Simulation summary

| compound | symmetry | method | remark | net moment [μB/formula unit] |
|---|---|---|---|---|
| Tl2Ti2O5 | C2/m | r2SCAN meta-GGA | - | 0.00 |
| claudetite (arsenious oxide) | - | DFT-LDA | - | 0.00 |
| Ca₂O₅Sc₂ | R3̄m | r2SCAN+rVV10 | - | 0.00 |
| Li₂Se₄SnZn | I4̄ | r2SCAN+rVV10 | - | 0.00 |
| As₄Sn | R3̄m | rev-vdW-DF2 | - | 0.00 |
| FeNi₂O₆Sb | R3 | DFT-LDA | other calculations of this phase find no net moment | 5.03 |
| NaCl-type silver monoiodide | - | r2SCAN+rVV10 | - | 0.00 |
| BiBr₃GeS | P3m1 | r2SCAN+D4 | - | 0.00 |
| Bh CoPt | P-6m2 | LAK | - | 2.40 |
| Mn2FeCuSb2 | R3m | DFT-LDA | another spin order may be lower | 7.00 |
| Fe₂ScSn | I4/mmm | r2SCAN meta-GGA | - | 0.00 |
| SiTaW | P6̄2m | DFT (PBE) | - | 0.00 |
| MnSO4 | Pnma | r2SCAN+U | - | 0.00 |
| AgF₇Sn | P1̄ | r2SCAN+rVV10 | - | 0.00 |
| B₂CoFe₃ | Fmm2 | r2SCAN+rVV10 | - | 8.36 |
| CrSSe | P6₃mc | r2SCAN+rVV10 | - | 0.00 |